Crystal; Symmetry; Functional; Result
In2BiSbO8; Cmmm; DFT-r2SCAN; "magnitude of the In quadrupole coupling constant 106 MHz; max. NQR freq. (In) 16.1 MHz; EFG tensor eigenvalue V_zz for Sb 11.4 ×10²¹ V/m²; (V_xx − V_yy)/V_zz at the Sb site 0.93; magnitude of the Sb quadrupole coupling constant 149 MHz; max. NQR freq. (Sb) 39.9 MHz"
RhNiMg2Sb2; Ibam; DFT-r2SCAN; "magnitude of the Sb quadrupole coupling constant 190 MHz; max. NQR freq. (Sb) 56.9 MHz"
AlHCl4; C2/c; r²SCAN+rVV10; "magnitude of the H quadrupole coupling constant 0.036 MHz; max. NQR freq. (H) 0.028 MHz"
Au6Ge2Sb; C2/m; DFT-r2SCAN; "magnitude of the Sb quadrupole coupling constant 116 MHz; max. NQR freq. (Sb) 34.6 MHz"